FeCaP2O7 (P21/c) by hybrid DFT (HSE06) => calculated least direct gap 4.15 eV
VLaN3 (P1) by r2SCAN with spin–orbit coupling => valence spin splitting 0.00 meV, valence spin splitting coefficient α 0.15 eV Å, conduction spin splitting 5 meV
C14H8Li2O4 (P21/c), electrons by HSE06 with spin–orbit coupling => Seebeck coefficient at 300 K (doping 1e+18 per cm³) -684 μV/K, Seebeck coefficient at 300 K (doping 1e+19 per cm³) -486 μV/K, Seebeck coefficient at 300 K (doping 1e+20 per cm³) -289 μV/K
yellow HgI2 (Cmc21) by r2SCAN+rVV10 => hole mass (along c) 1.4 m_e, hole mass (along b) 1.5 m_e, hole mass (along a) 1.7 m_e; vs lab value: HgI2 (phase not stated): hole mass = 1.55 m_e (along c, polaron mass, at 5 K or lower, cyclotron resonance), hole mass = 1.025 m_e (in the basal plane, polaron mass, at 5 K or lower, cyclotron resonance)